{"formula": "CaC2", "sg": "I4/mmm", "xc": "r2SCAN+rVV10", "total magnetic moment [μB/formula unit]": 0.00}
{"formula": "2-MnP4", "sg": "P-1", "xc": "rVV10", "magnetic moment [μB/formula unit]": 0.00}